r2SCAN gives Na₃Cd₂SbO₆ (Fddd, no. 70) a net magnetic moment of 0.00 μB/formula unit.
r2SCAN gives CoCu₅ (P2/m, no. 10) (remark: another spin order may be lower) a net magnetic moment of 1.72 μB/formula unit.
r2SCAN+U gives CaMg₆MnO₈ (P4/mmm, no. 123) a net magnetic moment of 0.00 μB/formula unit.
PBEsol gives GdCo₃Pt₂ (P6/mmm, no. 191) (remark: another spin order may be lower) a net magnetic moment of 12.02 μB/formula unit.
r2SCAN+rVV10 gives NF₃·HF (Cm, no. 8) a net magnetic moment of 0.00 μB/formula unit.
HSE06 predicts that La₂YMn₄Sn₄ (Immm, no. 71) (remark: not the ground state) has a net magnetic moment of 17.25 μB/formula unit.
r2SCAN+rVV10 gives Ba₃Hg₂O (Cmcm, no. 63) a net magnetic moment of 0.00 μB/formula unit.
HSEsol gives LaTaO4 (P21) a net magnetic moment of 0.00 μB/formula unit.
vdW-DF2 predicts that ScFe (Pm-3m, no. 221) has a net magnetic moment of 0.69 μB/formula unit.
MS-PBEl gives Fe₂Rh₅Pt (I4/mmm, no. 139) a net magnetic moment of 7.74 μB/formula unit.
r2SCAN+rVV10 gives CuHgSeI (Pbam, no. 55) a net magnetic moment of 0.00 μB/formula unit.
r2SCAN predicts that Ti3Ni4Sb4 (I-42m) has a net magnetic moment of 0.00 μB/formula unit.
r2SCAN gives LiSrIr (Pnma) a net magnetic moment of 0.00 μB/formula unit.
r2SCAN+U gives CrV₂O₆ (P4₂/mnm, no. 136) a net magnetic moment of 4.00 μB/formula unit.
r2SCAN predicts that perovskite BiRhO₃ has a net magnetic moment of 0.00 μB/formula unit.
r2SCAN gives NaUOsO₆ (P2₁, no. 4) a net magnetic moment of 0.00 μB/formula unit.